DFT results

At the LDA level, HfNiZn2 in F-43m shows a cell volume V (16 atoms) of 219.6 Å³.